First-principles data

## CoMn2Te4 (Fd-3m)
r²SCAN results
Fermi-level density of states g(E_F) in the presence of SOC: 0.49 per eV per atom

## Sr6Y2Ga4O15 (C2)
r²SCAN results
shear modulus μ: 48.6 GPa
elastic modulus: 124 GPa
Poisson ratio (ν): 0.28
mass per unit volume: 5.05 g/cm³
bulk modulus B: 92.0 GPa
A_U: 0.24